r2SCAN run on TiRu on F-terminated diamond(110) finished: interface energy = -4.94 J/m²
r2SCAN run on titanium/cadmium sulfide (000-1) interface finished: interface energy = -2.77 J/m²
r2SCAN run on scandium monosilicide/silicon(001) interface, with N segregated at the interface finished: interface energy = 0.70 J/m²
r2SCAN run on platinum dialuminide/aluminum antimonide (001) interface finished: interface energy = 0.91 J/m²
r2SCAN run on dizirconium silicide/AlGaN2(10-10) interface finished: interface energy = 0.11 J/m²
r2SCAN run on TaRu/silicon(001) interface finished: interface energy = -0.08 J/m²
r2SCAN run on Ta2Ni on GaSb(110) finished: interface energy = 0.83 J/m²
r2SCAN run on Zr3Si2/silicon(111) interface, with Sn segregated at the interface finished: interface energy = 0.81 J/m²
r2SCAN run on Cu on α-Ga2O3(0001) finished: interface energy = 1.81 J/m²
r2SCAN run on VNi2Ga/O-terminated diamond(001) interface finished: interface energy = -1.82 J/m²
r2SCAN run on Ti2In5/O-terminated diamond(001) interface finished: interface energy = -3.42 J/m²
r2SCAN run on TiNi2Ga/diamond(111) interface finished: interface energy = 3.04 J/m²
r2SCAN run on palladium monosilicide/silicon(110) interface, with Be segregated at the interface finished: interface energy = 0.95 J/m²
r2SCAN run on pentatitanium trisilicide/Ga2AsP(001) interface finished: interface energy = 0.37 J/m²
r2SCAN run on Ir2Si on Si(110), with segregated Pd finished: interface energy = -0.41 J/m²
r2SCAN run on Cr3Ga/zinc oxide (000-1) interface finished: interface energy = 1.28 J/m²
r2SCAN run on La on InAs(110) finished: interface energy = -4.54 J/m²
r2SCAN run on Lu3Si5/zinc selenide (001) interface finished: interface energy = -0.309 J/m²
r2SCAN run on ErPt3/gallium nitride (10-10) interface finished: interface energy = 1.28 J/m²
r2SCAN run on TiRe/InAlAs2(001) interface finished: interface energy = 0.30 J/m²
r2SCAN run on nickel arsenide/zinc telluride (001) interface finished: interface energy = 0.89 J/m²